formula; symmetry; case; theory; mean-field Néel temperature by the fit to orders [K]
sodium ferrite; Pna2₁; transition: Néel; r2SCAN+U fit to orders, mean field; 1138